Simulation summary

| Crystal | Symmetry | Case | Theory | Remark | Result |
|---|---|---|---|---|---|
| Ba13Nb14O42 | P-1 | - | r2SCAN | - | enthalpy of formation -3.12 eV atom⁻¹ |
| SrZn2AlSi | I4mm | - | PBEsol | - | frequency of the lowest Γ-point optical mode (negative values denote imaginary frequencies) 85.17 1/cm; ab-plane electron-phonon resistivity at 300 K 11.81 μΩ cm; e-ph resistivity at 300 K (I ∥ c) 29.86 μΩ cm; electron-phonon coupling strength λ 0.259; electron mean free path at 300 K 14.56 nm |
| La5Nb2O12 | C2/m | - | HSE06 | - | calculated VBM–CBM gap 1.85 eV |
| amorphous Zr0.69Mg0.31O1.69 | - | - | r²SCAN+rVV10 | a learned potential made the glass | dielectric constant (electronic part) 4.30; relative permittivity εr (static) 20.9 |
| InSiTe | R-3m | - | r²SCAN and r²SCAN+rVV10 | - | highest polar LO phonon frequency 289 1/cm |
| SrInF5 (110) | C2/c | F-terminated, with F and Sr beneath, from the bulk band edges | HSE06 | - | surface ionization potential (IP) 10.12 eV |
| Li4TeS | P4/mmm | - | r2SCAN | - | mean atoms-in-molecules (AIM) basin volume for Li 3.8 Å³; mean atoms-in-molecules (AIM) basin volume for Te 55.5 Å³; mean atoms-in-molecules (AIM) basin volume for S 43.4 Å³ |
| LaAuZnAs2 | P3m1 | - | PBEsol | - | enthalpy of formation -0.69 eV atom⁻¹ |
| FePdCu2 | P4mm | - | PET-OMat-S (machine-learned potential) | - | frequency of the lowest Γ-point optical mode (negative values denote imaginary frequencies) 114.3 1/cm |
| Ba3Cu | P4/mmm | - | r2SCAN | - | magnetic moment at the Cu site -0.07 Bohr magnetons |
| NbMoPtNi | Pmmm | - | MS-PBEl | doubtful: it includes the strain energy of another functional's geometry | enthalpy of formation -0.34 eV atom⁻¹ |
| orthorhombic MgGeN2(010)/hexagonal InN(10-10) | - | - | r²SCAN+rVV10 | - | work of separation per unit area 1.69 J/m^2; shortest interatomic distance across the interface 1.56 Å; interface dipole potential -0.58 eV |
| ordered MgSe0.75S0.25 | Pmn2_1 | Se antisite on the S site (SeS), in the growth that favours it most | r²SCAN+rVV10 with HSE06 band edges | - | formation energy with the Fermi level at midgap -0.07 eV |
| Ba5Zn3 | P4/mmm | - | r²SCAN+rVV10 | - | lightness (L*) 79; CIELAB a* -3; yellowness (b*) 1; chroma C* 3 |
| PdS2O7 | P2_1/c | - | r²SCAN and HSE06 | - | wavenumber of the most intense infrared band 1198 1/cm; IIR of the strongest band 1667 km/mol; total infrared absorption intensity 7723 km/mol; highest polar LO phonon frequency 1330 1/cm |
| LaRh2B2N | I4/mmm | - | MACE-MPA-0 (machine-learned potential) | - | elastic stiffness c44 68.87 GPa; VRH Poisson's ratio 0.310; longitudinal sound velocity vl (polycrystalline) 6.096 km/s; shear sound speed (polycrystalline) 3.198 km/s; elastic-constant Debye temperature TD 458.9 K |
| Sr3Ga3SbSi2O14 | P321 | - | r2SCAN | - | ω_max 1035 1/cm; highest Γ-point LO phonon wavenumber 1032 1/cm; first moment of the normalized phonon density of states 402 1/cm; TD derived from the average phonon frequency 770 K; largest phonon band gap 87 1/cm; zero-point energy 74.7 meV atom⁻¹ |
| SrAlAs | Pnma | - | r²SCAN+rVV10 | - | solar-weighted absorptance of an optically thick sample 62 %; daylight transmittance of a 10 nm film 30 %; hyperbolic bandwidth 0.00 eV; average interband ε₂ between 800 and 2500 nm 5.9 |
| YBO3 | P-1 | at 600 K | r2SCAN | - | κL along a in a single 100 nm grain 2.0 W/mK; grain-interior phonon thermal conductivity parallel to b at 100 nm grain size 2.1 W/mK; lattice contribution to the thermal conductivity along c within one grain of size 100 nm 1.9 W/mK |
| Ba3MoO6 (100) | C2/m | O-terminated, with Ba beneath, from the bulk band edges | HSE06 | - | surface ionization potential (IP) 4.59 eV |
| Y2Ga7 | P-3m1 | - | r2SCAN | - | Vzz at the Y nucleus 0.51 ×10²¹ V/m²; asymmetry parameter η of the Y EFG tensor 0.00 |
| MgRu3Os3Al2Si7 | P-1 | element: Al | r2SCAN | - | average screening-induced shift of the aluminum 2p3/2 level 0.53 eV |
| Mg2RuGa3 | Cmcm | - | r2SCAN | - | average interband ε₂ between 800 and 2500 nm 24 |
| monoclinic As2Se3 | P21/c | interstitial Se | r²SCAN+rVV10 with HSE06 band edges | - | trap level Et − Ev (+2/0) 0.38 eV; trap depth Ec − Et (+2/0) 1.63 eV; trap level Et − Ev (0/-2) 1.75 eV; trap depth Ec − Et (0/-2) 0.25 eV |
| Hf4TiN4 | I4/m | - | r2SCAN | - | Ti-projected spin moment magnitude from a calculation with spin-orbit coupling 0.20 Bohr magnetons; net spin magnetisation including spin-orbit coupling 0.47 μB per formula unit |
| C31H41ClCuN5O | P1 | - | r²SCAN+rVV10 | - | N 2p orbital occupancy per atom 3.4; barycentre of the filled part of the N 2p band referenced to the valence band edge Ev -5.72 eV; H 1s orbital occupancy per atom 0.6; barycentre of the filled part of the H 1s band referenced to the valence band edge Ev -6.44 eV; Cu 3d orbital occupancy per atom 9.7; barycentre of the filled part of the Cu 3d band referenced to the valence band edge Ev -0.86 eV |
| Ba3Nb2O7 | I4/mmm | - | r2SCAN | - | single-axis rms displacement u_rms (Ba, 0 K) 0.036 Å; single-axis rms displacement u_rms (Nb, 0 K) 0.031 Å; single-axis rms displacement u_rms (O, 0 K) 0.058 Å |
| xenotime-type ScAsO4 | - | Mn dopant on a Sc site (MnSc) | r²SCAN with HSE06 band edges | further charges may be stable | trap level Et − Ev (+1/0) 1.43 eV; trap depth Ec − Et (+1/0) 4.57 eV; trap level Et − Ev (0/-1) 2.56 eV; trap depth Ec − Et (0/-1) 3.44 eV; trap level Et − Ev (-1/-4) 5.50 eV; trap depth Ec − Et (-1/-4) 0.50 eV |
| Zr2Cu3 | P4/nmm | - | r2SCAN | - | reflectance at 450 nm 54 %; reflectance at 550 nm 55 %; reflectance at 633 nm 55 %; reflectance at 650 nm 55 % |
| Na3ScCl6 | P21/c | - | r2SCAN | - | shear elastic modulus 12 GPa; Young's modulus 32 GPa |
| Rb2Sn3Cl8 | C2/m | 119Sn Mössbauer spectrum | r²SCAN+rVV10 | - | average isomer shift relative to CaSnO3 or SnO2 4.17 mm/s |
| Sr2Pt2Cd | Immm | - | r2SCAN | metallic, and in good metals electrons carry most of the heat | carrier thermal conductivity at 300 K according to the Wiedemann–Franz law 49 W/mK; bulk/shear modulus ratio 2.45; vl 3.43 km/s; transverse elastic wave velocity vt 1.77 km/s; Debye velocity 1.98 km/s; Debye temperature (ΘD) 202 K; κ_min 0.45 W/mK |